First-principles data

## Na2Au3In (Pmna)
DFT-r2SCAN results
density: 9.80 g/cm³
energy above competing phases: 5 meV/atom
cohesive energy: 2.86 eV/atom
states at Fermi level: 0.29 per eV per atom

## CrSnF6 (P-1)
DFT-r2SCAN results
density: 4.13 g/cm³
cohesive energy: 4.22 eV/atom